Simulation summary

crystal  symmetry  method  unit cell volume (4 atoms) [Å³]  volume per atom [Å³]
ScInN2  P4/mmm  r²SCAN  48.48  12.12